DFT results

r2SCAN predicts that potassium niobium fluoride (KNbF6) (Fm-3m, No. 225) has a theoretical minimum direct band gap of 6.28 eV.
PBE gives scandium gallium aluminum oxide (ScGa2AlO6) (R3, No. 146) (remark: without LO-TO splitting) a highest Γ-point phonon frequency of 652 cm^-1.